Computed values

Calculations on FeAl in Cmmm, no. 65 with r²SCAN yield a formation enthalpy of -0.23 eV/atom. As measured, FeAl (B2, Pm-3m) has a formation enthalpy of -50 kJ/mol, or -0.26 eV/atom. Calculations on YScNiCu in Amm2 with r²SCAN yield a formation enthalpy of -0.30 eV/atom. Calculations on Rb2HgTcCl6 in C2/m with r²SCAN+rVV10 yield a formation enthalpy of -1.46 eV/atom. Calculations on K₃IO₅ in P4/nmm, no. 129 with r²SCAN yield a formation enthalpy of -1.24 eV/atom. With HSE06+D3, we obtain for SrMg₃SiN₄ in I4₁/a, no. 88 a formation enthalpy of -1.21 eV/atom. With mBEEF, we obtain for Ru₃Ni₅ in Cmmm, no. 65 (remark: doubtful: it includes the strain energy of another functional's geometry) a formation enthalpy of 0.18 eV/atom. Calculations on ScPd6Bi in P4/mmm with AM05 (remark: doubtful: it includes the strain energy of another functional's geometry) yield a formation enthalpy of -0.54 eV/atom. With r²SCAN, we obtain for CaCdSe₂ in Pmn2₁, no. 31 a formation enthalpy of -1.52 eV/atom. Calculations on Pb(BF4)2 in C2/m with r²SCAN yield a formation enthalpy of -2.99 eV/atom. Calculations on Bi2Ge3Te6 in R3m with r²SCAN+rVV10 yield a formation enthalpy of -0.11 eV/atom. In the lab, Bi2Ge3Te6 (R-3m) shows a formation enthalpy of -234 kJ/mol. Calculations on Sr₆CuGa in Amm2, no. 38 with r²SCAN yield a formation enthalpy of -0.07 eV/atom. Calculations on Na₂Zn₂O₃ in P2₁/c, no. 14 with HSE06 yield a formation enthalpy of -1.46 eV/atom. With BLYP, we obtain for CsCdAuS₂ in Cmme, no. 67 a formation enthalpy of -0.81 eV/atom. Calculations on Tl₃TiBr₆ in P2₁/c, no. 14 with r²SCAN+U+rVV10 yield a formation enthalpy of -1.14 eV/atom. With r²SCAN+rVV10, we obtain for LaPmBr5 in P21/m a formation enthalpy of -2.16 eV/atom. Calculations on ZrTa₂C in P6₃/mmc, no. 194 with r²SCAN yield a formation enthalpy of -0.40 eV/atom. Calculations on Pd4Ir4Si3Ge in I4mm with LDA (remark: doubtful: it includes the strain energy of another functional's geometry) yield a formation enthalpy of -0.43 eV/atom. Calculations on CaScNpO₆ in P-31c, no. 163 with r²SCAN yield a formation enthalpy of -3.17 eV/atom. With SOGGA11, we obtain for V7Ge in I4/mmm (remark: doubtful: it includes the strain energy of another functional's geometry) a formation enthalpy of -0.07 eV/atom. Calculations on RbAg2ZnF8 in P-1 with r²SCAN yield a formation enthalpy of -1.86 eV/atom. With r²SCAN, we obtain for Ca₃Sc₄O₈ in R-3m, no. 166 a formation enthalpy of -3.36 eV/atom. Calculations on TaSe₃ in P2₁/m, no. 11 with r²SCAN+rVV10 yield a formation enthalpy of -0.75 eV/atom. With vdW-DF3-opt2, we obtain for CuMg₃Zn₂ in Amm2, no. 38 a formation enthalpy of -0.08 eV/atom. Calculations on Cs₃NbCl₇ in P4/mbm, no. 127 with r²SCAN+rVV10 yield a formation enthalpy of -2.07 eV/atom.